First-principles data

We ran MACE-MPA-0 (machine-learned potential) on ZnSb2 (No. 14) and found that its unit cell volume (Z = 8) is 761.4 Å³ and its volume per atom is 31.73 Å³.
When SrCaO2 (No. 62) is calculated with GGA-PBEsol, the cell volume V is 247.5 Å³ and the number of formula units Z is 4.
We ran r2SCAN+D3(BJ) on Ca3YZr2N6 (No. 12) and found that its volume of the conventional unit cell (24 atoms) is 327.9 Å³.
We ran HSE06 on La2CoSn (No. 160) and found that its volume of the conventional unit cell (hexagonal axes, 12 atoms) is 325.9 Å³ and its volume per atom is 27.16 Å³.
When titanium dioxide (No. 137) is calculated with PBEsol+U, the cell volume V is 58.44 Å³, the number of atoms in the cell is 6 and the volume per atom is 9.741 Å³.
We ran PET-OMAD-S (machine-learned potential) on AlBP2 (No. 115) and found that its volume of the unit cell (4 atoms) is 62.69 Å³.
When Cd3TeSe2 (No. 36) is calculated with Stillinger-Weber (force field), the cell volume (24 atoms) is 712.1 Å³ and the volume per atom is 29.67 Å³.
We ran LDA on In3P2As (No. 186) and found that its volume of the conventional unit cell (Z = 2) is 307.7 Å³.
We ran r²SCAN on NaZn(SO4)F (No. 15) and found that its volume of the conventional unit cell (Z = 4) is 369.9 Å³.
We ran GGA-PBE on Ga2NP (No. 160) and found that its conventional cell volume (hexagonal axes) is 193.7 Å³ and its number of atoms in the cell is 12.
When In2GaAlSb4 (I-4) is calculated with PET-MAD-S 1.6 (machine-learned potential), the unit cell volume is 511.3 Å³ and the number of formula units Z is 2.
We ran HSE06+D3 on Cu2Ga2Te3Se (No. 5) and found that its cell volume is 398.4 Å³ and its number of formula units Z is 2.
We ran r2SCAN+U on In2CrO3 (No. 14) and found that its cell volume is 1087 Å³ and its number of atoms in the cell is 72.
When Ni4Cd2Ga3 (I4/mmm) is calculated with r²SCAN, the unit cell volume is 243.9 Å³ and the number of atoms in the cell is 18.
When gallium tantalate (No. 152) is calculated with LDA, the unit-cell volume is 304.3 Å³ and the number of atoms in the cell is 18.
We ran LDA on ordered Si0.5Ge0.375Sn0.125 (No. 160) and found that its unit cell volume (hexagonal axes) is 536.9 Å³ and its number of atoms in the cell is 24.
We ran r2SCAN+rVV10 on Li4AgI5 (No. 156) and found that its cell volume V is 652.6 Å³, its number of atoms in the cell is 20 and its volume per atom is 32.63 Å³.
When NbNi2Ga (No. 123) is calculated with PET-OMat-S (machine-learned potential), the unit cell volume (4 atoms) is 53.23 Å³.
We ran GGA-PBEsol on ordered Ba0.5Sr0.5ZrO3 (No. 38) and found that its unit cell volume (20 atoms) is 287.4 Å³.
We ran r²SCAN on Cs2KAs (No. 216) and found that its unit-cell volume is 634.6 Å³ and its number of atoms in the cell is 16.
We ran r²SCAN on MgBeH4 (No. 82) and found that its unit cell volume is 133.0 Å³ and its number of formula units Z is 2.
We ran GGA-PBEsol on AgNa2N (No. 123) and found that its cell volume V (Z = 1) is 93.22 Å³.
When U4C2N (No. 166) is calculated with r²SCAN, the unit cell volume (hexagonal axes) is 328.9 Å³ and the number of formula units Z is 3.
When ordered Si0.5Ge0.5 (No. 187) is calculated with GFN1-xTB (tight binding), the cell volume is 92.72 Å³, the number of atoms in the cell is 4 and the volume per atom is 23.18 Å³.